DFT results

When Co6Ge2B [Amm2] is calculated with r2SCAN, the 3d-projected local density of states at the Fermi level per eV per cobalt atom is 0.76, the 4s-projected local density of states at the Fermi level per eV per germanium atom is 0.028, the 4p-projected local density of states at the Fermi level per eV per germanium atom is 0.11 and the 2p-projected local density of states at the Fermi level per eV per boron atom is 0.15.
We ran r2SCAN on Au8In2Bi [P-1] and found that its 5d-projected local density of states at the Fermi level per eV per gold atom is 0.081, its 5s-projected local density of states at the Fermi level per eV per indium atom is 0.15, its 5p-projected local density of states at the Fermi level per eV per indium atom is 0.32, its 6s-projected local density of states at the Fermi level per eV per bismuth atom is 0.037 and its 6p-projected local density of states at the Fermi level per eV per bismuth atom is 0.49.